We ran HSE06 on tetragonal BeZnCuGaSe4 [I-4] and found that its unit cell volume (16 atoms) is 335.5 Å³ and its volume per atom is 20.97 Å³.
We ran PBEsol on Co3Ag3Sb2 [P4mm] and found that its cell volume V (8 atoms) is 124.8 Å³ and its volume per atom is 15.60 Å³.
When hexagonal ZrNi2Ge [P6_3/mmc] is calculated with r2SCAN, the unit cell volume (Z = 2) is 113.9 Å³.
We ran MACE-MPA-0 (machine-learned potential) on cubic Pt2MnGa [Fm-3m] and found that its cell volume (16 atoms) is 241.7 Å³.
When trigonal InGaSb2 [P3m1] is calculated with PET-OMAD-S (machine-learned potential), the unit-cell volume is 126.2 Å³ and the number of formula units Z is 1.
When monoclinic Mg4ZnS3Se2 [Cm] is calculated with BLYP, the volume of the unit cell (20 atoms) is 506.3 Å³.
We ran PBEsol on monoclinic In5Se [Cm] and found that its cell volume (Z = 2) is 315.5 Å³ and its volume per atom is 26.29 Å³.
When MoSi5C6 [P3m1] is calculated with PET-MAD-S 1.6 (machine-learned potential), the volume of the unit cell is 128.9 Å³, the number of formula units Z is 1 and the volume per atom is 10.74 Å³.
When cubic AlN [F-43m] is calculated with PET-OMAD-S (machine-learned potential), the unit-cell volume (Z = 4) is 83.97 Å³.
We ran PBEsol on SiGe [Pmma] and found that its unit cell volume is 85.77 Å³, its number of formula units Z is 2 and its volume per atom is 21.44 Å³.
When K4OIBr [I4mm] is calculated with r2SCAN+rVV10, the unit cell volume is 448.6 Å³ and the number of atoms in the cell is 14.
We ran PBEsol on NiSi3P4 [I-42m] and found that its volume of the unit cell (Z = 2) is 276.0 Å³ and its volume per atom is 17.25 Å³.
We ran PET-OMat-S (machine-learned potential) on tetragonal V3Ir2 [P4/mmm] and found that its volume of the unit cell (Z = 2) is 138.0 Å³ and its volume per atom is 13.80 Å³.
When tetragonal BaZnIn3 [I4mm] is calculated with r2SCAN, the volume of the unit cell (10 atoms) is 274.2 Å³.
When orthorhombic NiPdIn2 [Pmm2] is calculated with MACE-MPA-0 (machine-learned potential), the volume of the conventional unit cell (12 atoms) is 201.6 Å³.
When orthorhombic Ag3Zn5 [Cmmm] is calculated with r2SCAN, the unit-cell volume (16 atoms) is 242.6 Å³.